With r²SCAN, we obtain for CsK2Sr2Cl7 [C2/m] an E_g (r2SCAN, no SOC) of 5.38 eV.

With r²SCAN, we obtain for TlLaW2O8 [C2/m] an E_g (r2SCAN, no SOC) of 3.31 eV.

Calculations on AcCuAsH [P3m1] with r²SCAN yield an E_g (r2SCAN, no SOC) of 0.41 eV.

With r²SCAN, we obtain for Cu2Al2Te3S [C2] an E_g (r2SCAN, no SOC) of 1.46 eV.

Calculations on K2SrCdSb2 [Pmc21] with r²SCAN yield an E_g (r2SCAN, no SOC) of 0.74 eV.

Calculations on HgCdS2 [Pnma] with r²SCAN yield an E_g (r2SCAN, no SOC) of 0.40 eV.

With r²SCAN, we obtain for K2MoAs2O9 [P21/c] an E_g (r2SCAN, no SOC) of 3.10 eV.

With r²SCAN, we obtain for K2Ag4Se3 [C2/m] an E_g (r2SCAN, no SOC) of 0.23 eV.

With r²SCAN, we obtain for aluminium niobate [Pnc2] an E_g (r2SCAN, no SOC) of 3.55 eV.

With r²SCAN, we obtain for TlTaSe3 [Pnma] an E_g (r2SCAN, no SOC) of 0.37 eV.